orthorhombic Na3AgH4 [No. 31]
functional: HSE06 hybrid DFT
theoretical minimum direct band gap: 3.55 eV
theoretical SOC-corrected band gap: 3.54 eV

orthorhombic RhOF [No. 31]
functional: r2SCAN+U
theoretical minimum direct band gap: 0.77 eV

monoclinic Co4AmO8 [No. 12]
functional: HSE06 hybrid DFT
theoretical minimum direct band gap: 0.73 eV

orthorhombic PbS [No. 63]
functional: HSE06 hybrid DFT
theoretical minimum direct band gap: 1.68 eV
theoretical SOC-corrected band gap: 1.29 eV
theoretical lowest direct energy gap with spin–orbit effects: 1.29 eV
lab value: PbS (phase not stated): band gap = 0.41 eV (bulk crystal); PbS (rocksalt, Fm-3m): smallest direct gap = 0.41 eV (300 K, direct)

A-site-ordered perovskite GdCu3Fe4O12
functional: HSE06 hybrid DFT
theoretical minimum direct band gap: 2.09 eV

cubic Cs2TlIrCl6 [No. 225]
functional: r2SCAN+rVV10
theoretical minimum direct band gap: 2.17 eV
theoretical SOC-corrected band gap: 1.71 eV

monoclinic Cu5ZnGe6O18 [No. 10]
functional: HSE06 hybrid DFT
theoretical minimum direct band gap: 3.54 eV

orthorhombic Ag2Nb(S2)(P2S6) [No. 62]
functional: HSE06 hybrid DFT
theoretical minimum direct band gap: 2.74 eV

CaI2 [P-3m1]
functional: GW (G0W0 from r2SCAN)
theoretical minimum direct band gap: 6.65 eV
QP weight at the VBM: 0.81
quasiparticle renormalization factor Z at the CBM: 0.82
theoretical SOC-corrected band gap: 5.82 eV
theoretical lowest direct energy gap with spin–orbit effects: 6.37 eV
lab value: band gap = 6.0 eV

orthorhombic ZrI3 [No. 59]
functional: HSE06, corrected for spin-orbit coupling
theoretical minimum direct band gap: 1.14 eV

trigonal K2Hf(PO4)2 [No. 147]
functional: HSE06 hybrid DFT
theoretical minimum direct band gap: 6.84 eV
theoretical SOC-corrected band gap: 6.78 eV
theoretical lowest direct energy gap with spin–orbit effects: 6.83 eV

tetragonal Ag2BeSiS4 [No. 82]
functional: GW (G0W0 from r2SCAN)
theoretical minimum direct band gap: 3.71 eV
QP weight at the VBM: 0.78
quasiparticle renormalization factor Z at the CBM: 0.81
theoretical SOC-corrected band gap: 3.56 eV
theoretical lowest direct energy gap with spin–orbit effects: 3.70 eV